monoclinic KAcTiS4 in P21/m was studied in r²SCAN+rVV10, where its effective hole mass parallel to b equals 0.59 m_e, its effective hole mass 9° away from the [10−1] direction equals 1.8 m_e and its effective hole mass 4° away from the [101] direction equals 14 m_e.

Within r²SCAN, PmPdSbO6 in P-31c is found to have an effective hole mass parallel to the ab plane of 6.0 m_e and a hole effective mass along [001] of 3.5 m_e.

USnSe3 in P21/m was studied in r²SCAN+rVV10, where its hole effective mass at 13° from the c axis equals 0.51 m_e, its effective hole mass parallel to b equals 0.55 m_e and its hole effective mass at 13° from the normal to the bc plane equals 1.2 m_e.

tetragonal SrAcCrO4 in I4mm was studied in r²SCAN+U, where its effective hole mass parallel to the ab plane equals 2.8 m_e.

Tl2UCl6 in C2/m was studied in r²SCAN+U, where its a-axis hole effective mass equals 8.2 m_e and its effective hole mass parallel to b equals 9.7 m_e.

rhombohedral Mg3In2Se6 in R3 was studied in r²SCAN+rVV10, where its effective hole mass parallel to the ab plane equals 4.5 m_e and its hole effective mass along [001] equals 0.48 m_e.

SrNiF4 in I4/mcm was studied in r²SCAN+U, where its effective hole mass parallel to the ab plane equals 10 m_e and its hole effective mass along [001] equals 2.0 m_e.

Li2MgCrF6 in P1 was studied in r²SCAN+U, where its hole mass 14° off the (010) normal equals 12 m_e and its effective hole mass 3° away from the [10−1] direction equals 28 m_e.

Within r²SCAN+rVV10, monoclinic RbBaCuCl4 in P21/m is found to have an effective hole mass parallel to b of 1.9 m_e and a hole effective mass at 4° from the normal to the bc plane of 33 m_e.

monoclinic Tl2Ag2UTe4 in C2/m was studied in r²SCAN+rVV10, where its effective hole mass parallel to b equals 0.62 m_e, its hole effective mass at 3 degrees from the crystallographic a direction equals 4.2 m_e and its hole mass 3° off the ab-plane normal equals 9.0 m_e.

orthorhombic BaFe(PO4)(OH) in P212121 was studied in r²SCAN+U, where its hole effective mass along [001] equals 9.5 m_e and its a-axis hole effective mass equals 29 m_e.

Dion–Jacobson RbPrNb2O7 in Imma was studied in r²SCAN, where its a-axis hole effective mass equals 3.7 m_e, its hole effective mass along [001] equals 7.6 m_e and its effective hole mass parallel to b equals 15 m_e.

Within r²SCAN, monoclinic Sr3Ac2UN6 in C2/m is found to have an effective hole mass parallel to b of 1.1 m_e, a hole effective mass at 8 degrees from the crystallographic a direction of 1.8 m_e and a hole mass 8° off the ab-plane normal of 3.4 m_e.

Within r²SCAN, orthorhombic La2HfO5 in Pnma is found to have an effective hole mass parallel to b of 2.8 m_e, a hole effective mass along [001] of 3.0 m_e and an a-axis hole effective mass of 19 m_e.

orthorhombic CsCuCdS2 in Cmme was studied in r²SCAN+rVV10, where its a-axis hole effective mass equals 1.5 m_e, its effective hole mass parallel to b equals 1.6 m_e and its hole effective mass along [001] equals 2.7 m_e.

Within r²SCAN, monoclinic Sr2Hf3O8 in C2/m is found to have an effective hole mass parallel to b of 1.7 m_e, a hole effective mass at 7° from the c axis of 3.8 m_e and a hole effective mass at 7° from the normal to the bc plane of 8.6 m_e.

Within r²SCAN+rVV10, monoclinic Li3BaSb2 in C2/m is found to have an effective hole mass parallel to b of 0.23 m_e, a hole mass 8° off the ab-plane normal of 0.67 m_e and a hole effective mass at 8 degrees from the crystallographic a direction of 3.6 m_e.

Within r²SCAN+rVV10, tetragonal RbMg4BiSb2 in P4/mmm is found to have an effective hole mass parallel to the ab plane of 1.1 m_e and a hole effective mass along [001] of 0.35 m_e.

Within r²SCAN, hexagonal CuNbS2 in P63/mmc is found to have an effective hole mass parallel to the ab plane of 0.45 m_e and a hole effective mass along [001] of 12 m_e.

tetragonal BaSm2PtO5 in P4/mbm was studied in r²SCAN, where its effective hole mass parallel to the ab plane equals 5.0 m_e and its hole effective mass along [001] equals 1.1 m_e.

Within r²SCAN, monoclinic Cd2P3I in C2/c is found to have a hole mass 7° off the ab-plane normal of 0.44 m_e, a hole effective mass at 7 degrees from the crystallographic a direction of 0.81 m_e and an effective hole mass parallel to b of 1.3 m_e.

SrMgZn2F8 in Cmmm was studied in r²SCAN, where its a-axis hole effective mass equals 2.5 m_e, its hole effective mass along [001] equals 10 m_e and its effective hole mass parallel to b equals 35 m_e.

orthorhombic PbS2 in Pnnm was studied in r²SCAN+rVV10, where its effective hole mass parallel to b equals 0.23 m_e, its hole effective mass along [001] equals 1.5 m_e and its a-axis hole effective mass equals 1.7 m_e.

monoclinic Cs2Li2SnCl6 in C2/m was studied in r²SCAN+rVV10, where its hole effective mass at 4° from the c axis equals 1.2 m_e, its effective hole mass parallel to b equals 1.6 m_e and its hole effective mass at 4° from the normal to the bc plane equals 12 m_e.